{"formula": "cubic aluminum arsenide (110)/tetragonal thallium indium diselenide (110) stack, lattice match 3", "xc": "r2SCAN+rVV10", "work of separation [J/m²]": 0.285, "shortest distance across [Å]": 2.59, "interface dipole [eV]": 1.04}
{"formula": "PmBiO2Br2", "sg": "P4mm, no. 99", "xc": "HSE06", "remark": "4f levels left out", "calculated least direct gap [eV]": 3.55}
{"formula": "NaPr(SeO4)2", "sg": "P-1, no. 2", "case": "N_O, lattice site 2i, frac. coords [0.27, 0.8, 0.98]", "xc": "r2SCAN with HSE06 band edges", "remark": "further charges may be stable", "unpaired electrons (charge +3)": 0.00, "unpaired electrons (charge +1)": 0.00, "unpaired electrons (charge 0)": 1, "unpaired electrons (charge -1)": 0.00}
{"formula": "Ca2TaN3", "sg": "Cmc21, no. 36", "xc": "r²SCAN", "bulk modulus [GPa]": 122}
{"formula": "BiCd2PaO6", "sg": "R3, no. 146", "xc": "r2SCAN + SOC", "r2SCAN gap with the coupling [eV]": 2.53}
{"formula": "FeBSe3", "sg": "P-3m1, no. 164", "xc": "r2SCAN+rVV10", "remark": "the magnetic order is undecided", "largest atomic moment [μB]": 1.86, "magnetisation [T]": 0.11, "size of the spin polarisation at Fermi level [%]": 50}
{"formula": "Sc6GeTe3Se2(10-1) surface", "sg": "C2/m, no. 12", "case": "Sc-terminated, with 2 Sc beneath", "xc": "r²SCAN", "work function [eV]": 3.38}
{"formula": "Y3Se4", "sg": "C2/m", "xc": "r2SCAN+rVV10", "interband ε2 (3 eV)": 1.8, "interband ε2 (5 eV)": 6.7}
{"formula": "MgZn3Se2Te2", "sg": "Cmm2, no. 35", "xc": "r2SCAN0", "calculated smallest direct gap [eV]": 2.992, "median energy of the optical transitions [eV]": 6.905}
{"formula": "MgZn4Se5", "sg": "I-4, no. 82", "xc": "SevenNet-l3i5 (machine-learned potential)", "bulk modulus [GPa]": 54}
{"formula": "interfacial Y occupying the Ni site in the NiSi0.5Ge0.5(010)/Si0.5Ge0.5(001) junction", "case": "1.62×10¹⁴ cm⁻²", "xc": "r²SCAN", "remark": "another sort of site lies lower; a lone dopant may differ; an idealized interface; this method failed its lab check", "electron barrier [eV]": 0.37, "hole barrier [eV]": 0.23}
{"formula": "SrAgSF", "sg": "P4/nmm", "case": "S on F's site, in the growth that favours it most", "xc": "r2SCAN with HSE06 band edges", "remark": "further charges may be stable; The perfect crystal gains by a distortion that a defect or a carrier set off in another calculation, so it is probably unstable at 0 K, and these numbers are for the undistorted form", "formation energy with Fermi level at valence band top (charge +1) [eV]": 1.74, "formation energy with Fermi level at valence band top (charge -1) [eV]": 3.60}